Computed values

crystal; space group; theory; conventional cell volume [Å³]; number of formula units Z
Cd4SSeTe2; Pmmm; PET-OMAD-S (machine-learned potential); 193.4; 1
NbTaNaKO6; Pmmm, no. 47; MACE-MPA-0 (machine-learned potential); 129.8; 1